Calculated properties

1. BaZnSn (P63/mmc), holes: r2SCAN + SOC (remark: The undoped crystal's own electrons and holes change the coefficient by 10 μV/K or more up to 10²⁰ per cm³ at 300 K, up to 10²⁰ at 600 K and up to 10²¹ at 900 K, and the second set's often at heavier doping and lower temperature too. Those values, of which some even have their sign reversed, hang on the overlap, and on giving electrons and holes the same relaxation time. r2SCAN can close a real gap) Seebeck coefficient at 900 K and a carrier concentration of 1e+19 cm⁻³ -9 uV/K, Seebeck coefficient at 900 K and a carrier concentration of 1e+21 cm⁻³ 38 uV/K